Simulation summary

| crystal | symmetry | system | functional | remark | result |
|---|---|---|---|---|---|
| KCuS | Pnma | - | r2SCAN | - | lowest q = 0 optical phonon frequency ν_opt (minus sign if imaginary) 24.75 cm⁻¹ |
| FeInTeO6 | P42nm | - | r2SCAN+U shifted to the HSE06 gap | - | threshold energy for direct absorption of 1 per micrometer 3.80 eV; theoretical onset energy in excess of the band gap Eg 0.41 eV; threshold energy for direct absorption of 10 per micrometer 4.12 eV; α_dir(589 nm) 0.00 per μm; theoretical maximum power conversion efficiency of a 0.5 μm thick solar cell from direct absorption 0.3 % |
| ordered Zr2.5Ti0.5Pd2 | P4/mmm | - | r2SCAN | - | mean atomic volume 19 Å³ per atom |
| Sr3AlP3 | Cmce | interstitial Sr | r2SCAN+rVV10 with HSE06 band edges | further charges may be stable | (2+/+) CTL above the VBM 1.66 eV; (2+/+) CTL below the CBM 0.14 eV; (+/0) CTL above the VBM 1.76 eV; (+/0) CTL below the CBM 0.03 eV |
| Na3NbS2Se2 | Cmm2 | - | HSE06 | - | theoretical lowest direct band-gap energy E_dir 3.637 eV |
| TaRh3Zn2 | P4/mmm | - | r2SCAN | - | Ta 5d orbital occupancy per atom 3.8; Ta 5d-band center vs. EF (occupied states) -4.00 eV; Rh 4d orbital occupancy per atom 8.5; Rh 4d-band center vs. EF (occupied states) -3.02 eV; Zn 3d orbital occupancy per atom 10; Zn 3d-band center vs. EF (occupied states) -7.28 eV |
| YBO2Se | Cmc21 | - | r2SCAN | - | largest linear electro-optic coefficient 0.72 pm/V; max. electro-optic FOM (n³r) 6.68 pm/V; max. EO figure of merit n³r/εr (εr parallel to the field) 0.60 pm/V |
| Pb2Cu(PO4)2 | C2/m | - | r2SCAN | - | E_above_hull 1 meV per atom; cohesive energy (E_coh) 4.94 eV/atom; density ρ 5.80 g/cc; formation energy with SOC -1.882 eV/atom |
| Ba2GaSbO | P21/m | - | r2SCAN+SOC | The undoped crystal's own electrons and holes change the coefficient by 10 μV/K or more up to 10¹⁹ per cm³ at 600 K and up to 10²⁰ at 900 K, and the second set's often at heavier doping and lower temperature too. Those values, of which some even have their sign reversed, hang on the gap, and on giving electrons and holes the same relaxation time. r2SCAN usually makes a gap too narrow. HSE06 gives these bands a gap of 0.51 eV | Seebeck coefficient S of the undoped material in its most conductive direction at 300 K -268 μV K⁻¹; Seebeck coefficient S of the undoped material in its most conductive direction at 600 K -181 μV K⁻¹; Seebeck coefficient S of the undoped material in its most conductive direction at 900 K -145 μV K⁻¹; Seebeck coeff. (intrinsic, 2nd most conductive direction, 300 K) -342 μV K⁻¹; Seebeck coeff. (intrinsic, 2nd most conductive direction, 600 K) -156 μV K⁻¹; Seebeck coeff. (intrinsic, 2nd most conductive direction, 900 K) -99 μV K⁻¹ |
| ordered Mg0.5Cd0.5GeAs2 | I-4 | - | r2SCAN+rVV10 | - | elastic shear modulus 30 GPa; Young's modulus (Y) 77 GPa |
| Zr2Mo3Co | P63/mmc | - | r2SCAN | - | mean atomic volume 17 Å³ per atom |
| β-Ga2O3/β-Al0.75Ga1.25O3 on β-Ga2O3(001) | - | - | a dielectric-dependent hybrid+SOC | this method failed a lab check: barrier for holes | valence band step from β-Al0.75Ga1.25O3 to β-Ga2O3 0.0398 eV |